[DFT-r2SCAN] NaCl-type ZnS, -1.6% biaxial strain in the (001) plane: real refractive index (193 nm) = 1.818, k (193 nm) = 2.502; vs measured: unstrained ZnS (phase not stated): refractive index = 2.37 (single value)